First-principles data

PBE+U run on VAl2Fe3O8 (space group C2/m) (remark: another spin order may be lower) finished: net moment = 3.00 μB/formula unit
r2SCAN+rVV10 run on ZnNi3 (space group Pm-3m) finished: net moment = 1.46 μB/formula unit
r²SCAN run on Fe3PtB (space group Pm-3m) finished: net moment = 8.53 μB/formula unit
r²SCAN run on Os4RuTi2Ge3 (space group R-3m) finished: net moment = 0.00 μB/formula unit
r²SCAN run on Ti7HfO16 (space group P-42m) finished: net moment = 0.00 μB/formula unit
r2SCAN+D4 run on alpha-germanium telluride (space group R3m) finished: net moment = 0.00 μB/formula unit
optB88-vdW run on ZnFeRuY2 (space group Imm2) (remark: another spin order may be lower) finished: net moment = 1.64 μB/formula unit
r2SCAN+rVV10 run on In15YN16 (space group I-43m) finished: net moment = 0.00 μB/formula unit